compound  symmetry  method  remark  result
Hg6B8O15  Cmcm, No. 63  r²SCAN+rVV10  -  mass density 7.03 g/cm^3; ΔE vs. competing phases 25 meV per atom; atomisation energy per atom 5.24 eV per atom
TaMo2  I4/mmm  GGA-PBEsol  without LO-TO splitting  highest phonon wavenumber at q = 0 (without LO–TO splitting) 275 cm-1
KGaMo2O8  P-3, No. 147  r²SCAN  -  volume 15.9 A^3/atom
MnPtI6  R-3, No. 148  r²SCAN+U+rVV10  -  volume 33.1 A^3/atom